Q: What does DFT (r2SCAN) give for the 2p core orbital of iron in RbFe2Te3 (Cmcm) (reference: LaFePO, in space group 129)?
A: The core-level shift excluding final-state screening is 0.69 eV.